Crystal	Symmetry	System	Method	Remark	Result
orthorhombic Cs2MnS2	#72	-	r²SCAN+rVV10 and HSE06	-	clamped-ion dielectric permittivity ε(∞) 3.78; ionic permittivity 3.75; refractive index 1.94; Δn 0.150; reflectivity below the band gap 0.103; electronic contribution to the polarizability 18.3 Å³ per formula unit
LiMnO4	Cmcm	-	r2SCAN	-	effective mass of electrons along the crystallographic c axis 1.4 m0; conduction-band effective mass along b 1.5 m0; me* along a 2.5 m0
KSbSe2	Cc	-	HSE06	-	calculated min. direct gap 2.12 eV; calculated Eg^SOC 1.96 eV
triclinic SrSbS4	#2	-	PBEsol	-	average electron effective mass 0.46 m0
tetragonal La2Ir3PdGa4	#115	-	r2SCAN	-	ratio of absorption cross-section to particle volume for a small sphere suspended in water at wavelengths of 400 to 700 nm 16 μm²/μm³; ratio of absorption cross-section to particle volume for a small sphere suspended in water at wavelengths of 700 to 1350 nm 5.8 μm²/μm³
Ca2Mn2Ge2N	C2/m	-	r2SCAN	-	fractional change in magnetic moment per fractional change in volume 0.75; K 71.3 GPa
tetragonal Rb2GeF4Br2	#139	biaxial ε∥ = +0.75%, (100) plane	r2SCAN	-	volume 25 Å³/atom
monoclinic Mg2Ag5In3	#12	-	r2SCAN	-	ε2^inter(3 eV) 7.3; ε2^inter(5 eV) 2.1
monoclinic VO2	#12	-	HSE06	-	largest sphere-integrated V moment magnitude 0.83 μ_B
tetragonal CaBi2O6	#136	hole-type charge carriers	r²SCAN + SOC	The undoped crystal's own electrons and holes change the coefficient by 10 μV/K or more up to 10¹⁹ per cm³ at 300 K, up to 10²⁰ at 600 K and up to 10²¹ at 900 K, and the second set's often at heavier doping and lower temperature too. Those values, of which some even have their sign reversed, hang on the gap, and on giving electrons and holes the same relaxation time. r2SCAN usually makes a gap too narrow. HSE06 gives these bands a gap of 0.99 eV	thermopower at 900 K for a doping level of 1e+18 cm⁻³ -121 μV/K; thermopower at 900 K for a doping level of 1e+19 cm⁻³ -115 μV/K; thermopower at 900 K for a doping level of 1e+21 cm⁻³ 151 μV/K
amorphous Zn48Ge30Ga22 oxide	-	-	r²SCAN+rVV10	a learned potential made the glass	Cahill minimum lattice thermal conductivity at 300 K 0.93 W/(m K); Cahill-Pohl minimum thermal conductivity at high temperature 1.0 W/(m K); vL 4.88 km s⁻¹; transverse sound speed cT 2.55 km s⁻¹
triclinic Hg2Tl6Te3	#2	-	r²SCAN+rVV10	-	free-carrier plasma frequency 0.93 eV; r.m.s. Fermi speed 3.34 ×10⁵ m/s; bulk resistivity × electron mean free path 199 ×10⁻¹⁶ Ω m²; plasma frequency along the direction where it is lowest 0.54 eV; Drude plasma energy (maximum over directions) 1.08 eV; ρ × λ (best axis) 154 ×10⁻¹⁶ Ω m²